Calculated properties

| Formula | Space group | Method | Remark | Result |
|---|---|---|---|---|
| Ca2NbN3 | Cmce | r2SCAN | has imaginary modes | most negative phonon frequency -109 cm⁻¹; frequency of the highest phonon mode 937 cm⁻¹ |
| C13H9ClO4 | P2_1, No. 4 | r²SCAN+rVV10 | - | energy offset between the first and second valence bands 0.00 eV |